MgCo₂F₆ in R3, no. 146 / r2SCAN+U and PBEsol+U / electronic dielectric constant 2.39 / ionic permittivity 2.92 / n 1.55 / linear birefringence 0.010 / below-bandgap Fresnel reflectance 0.046 / α_el 8.30 Å³ per formula unit
Li3RhH4 in Cmcm / r²SCAN / elastic modulus c11 68.6 GPa / elastic modulus c12 29.3 GPa / elastic modulus c13 22.6 GPa / elastic modulus c22 90.5 GPa / elastic modulus c23 9.2 GPa / elastic modulus c33 93.9 GPa
ScV₂Al₄ in I4/mmm, no. 139 / r²SCAN / logarithmic volume derivative of the magnetic moment 1.99 / bulk modulus under hydrostatic loading 109 GPa
Ag3SnF7 in Cm, at 4 GPa / GGA-PBEsol / min. optical phonon freq. at Γ (imag. as negative) 49.36 cm⁻¹
Al5O3N3 in Pmm2 / diffusion Monte Carlo on cohesion (with LDA's fixed nodes) / atomisation energy per atom calculated with diffusion QMC 5.99 eV atom⁻¹
Ca₅Ga₆O₁₄ in Cmc2₁, no. 36 / r²SCAN / highest longitudinal piezoelectric constant e 0.11 C m⁻² / maximum longitudinal piezoelectric strain constant 1.1 pC/N / max. shear d coefficient 2.2 pC/N / magnitude of the hydrostatic piezoelectric coefficient d_h 0.2 pC/N / longitudinal g_max 12.2 mV m/N / highest electromechanical coupling constant K² (thickness mode) 0.1 %
Mg2AgInTe4 in I-42m, Si substituting for In, 1 in 4 / PET-OMat-S (machine-learned potential) / substitution energy E_sub 1.58 eV
Ca₉Sn₃O₂ in P-3m1, no. 164, (10-10) surface plane, terminated by a half layer of Ca over CaSnO, 2 Ca and CaSn / r²SCAN / E_surf 0.86 J m⁻²
Rb₃Ac₂BiS₆ in C2/m, no. 12, holmium substitutional on bismuth, in the growth that favours it most / r2SCAN+rVV10 with HSE06 band edges / defect formation energy at the valence band maximum (q = 0) 0.25 eV / defect formation energy at the valence band maximum (q = -1) 4.07 eV / defect formation energy at the valence band maximum (q = -2) 8.12 eV
LaNi2RuB in P4/mmm / r²SCAN / Ni–B nearest-neighbor distance 2.05 Å / Ru–B nearest-neighbor distance 2.10 Å / La–Ru nearest-neighbor distance 2.90 Å
Sr₂SnBiP in P2₁/m, no. 11 / r2SCAN + SOC (remark: The undoped crystal's own electrons and holes change the coefficient by 10 μV/K or more up to 10¹⁹ per cm³ at 600 K and up to 10²⁰ at 900 K, and the second set's often at heavier doping and lower temperature too. Those values, of which some even have their sign reversed, hang on the gap, and on giving electrons and holes the same relaxation time. r2SCAN usually makes a gap too narrow. HSE06 gives these bands a gap of 0.40 eV) / relaxation-time-normalized conductivity at 300 K (undoped, third-highest principal value) 0.0011 ×10¹⁸ per Ω m s / relaxation-time-normalized conductivity at 600 K (undoped, third-highest principal value) 0.063 ×10¹⁸ per Ω m s / relaxation-time-normalized conductivity at 900 K (undoped, third-highest principal value) 0.30 ×10¹⁸ per Ω m s
NaAlH₄ in Cmcm, no. 63 / r²SCAN / E_g (r2SCAN, no SOC) 5.45 eV
Co₂Rh in P-3m1, no. 164, (01-11) surface plane / r2SCAN+rVV10 / work function Φ 5.09 eV
cubic Y2O3 in Ia-3, vacancy of Y next to interstitial H / PBE0 (remark: the host may rearrange around v_Y–H_i(+1)) / trap level E_t − E_v (1+/2−) 1.91 eV
CuInSe₂(101) on a rhombohedral Al₂O₃(01-12) substrate / r2SCAN+rVV10 / W_sep 0.46 J m⁻² / minimum interfacial distance 2.17 Å / interfacial dipole 0.36 eV
Ca₂BiO₄ in Fd-3m, no. 227, (111) surface plane, terminated by a half layer of Ca over Bi, from the bulk band edges / HSE / surface electron affinity 2.97 eV
Ta₂C in P-31m, no. 162 / r²SCAN / heat of formation -0.64 eV atom⁻¹ [measured: Ta2C (P-3m1): formation enthalpy = -51 kcal/mol (298 K)]
NiAs₂O₄ in P4₂/mbc, no. 135 / r2SCAN+U / calculated minimum direct energy gap 3.33 eV
CsNaHgTe₂ in I-4m2, no. 119 / r2SCAN+rVV10 / average electron effective mass 0.15 m₀
CaGdO2 in R-3m / r²SCAN / paramagnetic Curie temperature θ_p -139 K
RuAl(110) in contact with C-ended W₂C(110) / r2SCAN+rVV10 / W_sep 3.80 J m⁻² / metal–substrate work of adhesion W_a (not exceeding 2σ_metal) 3.80 J m⁻² / wetting angle 66.1 ° / equilibrium interfacial distance d_0 1.79 Å
Fe₄(PO₄)₃ in Cc, no. 9 / r2SCAN+U / electron effective mass along c 28 m₀
Ni5S8 in F-43m, (211) surface, no spin / GGA-PBEsol / E_surf 0.63 J m⁻²
LiSr₂Ge₃ in Fddd, no. 70 / r²SCAN / heat of formation -0.65 eV atom⁻¹